Computed values

formula, space group, theory, result
Ag6 Au1 Pt1 Sc4, No. 107, r2SCAN+rVV10+SOC, unit cell volume (Z = 2) 431.9 Å³
C₂₁H₁₃NOS₂, No. 2, r2SCAN+rVV10, volume of the unit cell 778.2 Å³; number of atoms in the cell 76
Al1 Pb1 Ta4, No. 97, DFT (PBEsol), volume of the unit cell (Z = 2) 220.8 Å³
Ge1 O3 Zr1, No. 148, HSE06+D3, "volume of the unit cell (hexagonal axes, 30 atoms) 453.0 Å³"
Cu1 Nb1 Rh2 Ti1, No. 40, DFT (r2SCAN), cell volume V 622.5 Å³; number of formula units Z 8
ordered Mg₀.₅Hg₀.₅Te₀.₅Se₀.₅, No. 25, PET-MAD-S 1.6 (machine-learned potential), unit cell volume 124.8 Å³; number of atoms in the cell 4; volume per atom 31.20 Å³
Cd2 Si1, No. 225, hybrid DFT (HSE06), unit cell volume 267.3 Å³; number of formula units Z 4; volume per atom 22.28 Å³
AlB2-type scandium diboride, -, DFT (PBEsol), cell volume V (3 atoms) 29.57 Å³
Al1 Cl2 Li1 S1, No. 9, DFT (r2SCAN), unit-cell volume 467.8 Å³; number of formula units Z 4
Cs1 K3 O6 Pb4, No. 146, hybrid DFT (HSE06), unit cell volume (hexagonal axes) 998.4 Å³; number of formula units Z 3; volume per atom 23.77 Å³
ZnTe, C222, DFT (PBEsol), unit cell volume 299.6 Å³; number of formula units Z 6
Ge1 O4 Sn2 Zn1, No. 6, rVV10, volume of the conventional unit cell 145.5 Å³; number of atoms in the cell 8
CsRbPtGe, R3m, r2SCAN+rVV10, "unit cell volume (hexagonal axes, Z = 3) 493.6 Å³"
Bi2 Ni1, No. 51, r2SCAN+rVV10, cell volume V (Z = 2) 142.5 Å³
Ba2 Ir1 Ni1 O6, No. 225, DFT (r2SCAN), unit-cell volume 518.8 Å³; number of formula units Z 4
In1 Y2 Zn1, No. 38, PET-MAD-S 1.6 (machine-learned potential), volume of the unit cell 206.6 Å³; number of atoms in the cell 8
ordered In₀.₅GaAl₀.₅PN, No. 6, MACE-MPA-0 (machine-learned potential), conventional cell volume 133.6 Å³; number of atoms in the cell 8
Al1 In2 N3, No. 156, PBEsol+D3, unit-cell volume 166.0 Å³; number of atoms in the cell 12
Ge1 Ir1, No. 62, DFT (r2SCAN), cell volume V (8 atoms) 125.2 Å³
P2 S8 Te1, No. 12, r2SCAN+D3(BJ), conventional cell volume 575.4 Å³; number of formula units Z 2
Y2ZnTlBi, R3m, DFT (r2SCAN), volume of the unit cell (hexagonal axes) 403.4 Å³; number of atoms in the cell 15
Br1 Cl6 Nb3 S1, No. 156, r2SCAN+rVV10, cell volume V 248.2 Å³; number of formula units Z 1
F6 Li1 Pt1 Rb1, No. 149, DFT (r2SCAN), cell volume (9 atoms) 148.2 Å³; volume per atom 16.47 Å³
Mg1 Na2 S4 Sn1, No. 10, r2SCAN+rVV10, cell volume (8 atoms) 159.8 Å³; volume per atom 19.97 Å³